DFT results

Q: What does DFT (r2SCAN) give for tetragonal YSc5Ag4 intermetallic [#123]?
A: The magnetic moment per atom is 0.0 μ_B/atom.

Q: What does r²SCAN+rVV10 with HSE06 band edges give for a Cu(100) [Fm-3m] contact on CoAl2O4(100) [Fd-3m] (remark: this method failed a lab check: a barrier's change between two metals on one substrate)?
A: The Φ_Bn is 2.73 eV and the Φ_Bp is 2.36 eV.

Task: estimate the r²SCAN+U result for Li2CeCmMo4O16 [P-4].
Answer: electron mass m* in the basal (ab) plane 1.4 m_0

Task: estimate the DFT (r2SCAN) result for rhombohedral AgSeS [#160].
Answer: bulk resistivity times mean free path along the axis where the product is largest 15.9 ×10⁻¹⁶ Ω m²

Task: estimate the DFT-PBEsol result for ScAlN2 [P4/mmm] (remark: without LO-TO splitting).
Answer: highest Γ-point phonon frequency 630 cm⁻¹

Task: estimate the DFT (r2SCAN) result for rhombohedral CsKBrI [#160] (-1% uniaxial strain parallel to [0001]) (remark: without LO-TO splitting).
Answer: highest Γ-point phonon frequency 112 cm⁻¹

Q: What does r²SCAN+rVV10 give for hexagonal TaSiC2 [#186]?
A: The density of electronic states g(E) within roughly 0.2 eV on either side of the Fermi level is 0.315 states/eV per atom.

Q: What does DFT (r2SCAN) give for orthorhombic RuRhPt intermetallic [#44]?
A: The plasma energy is 6.82 eV, the r.m.s. Fermi speed is 4.81 ×10⁵ m/s, the electrical resistivity times electron MFP is 5.50 ×10⁻¹⁶ Ω m², the minimum plasma frequency is 6.40 eV, the largest intraband plasma frequency is 7.44 eV and the ρ × λ (best axis) is 4.66 ×10⁻¹⁶ Ω m².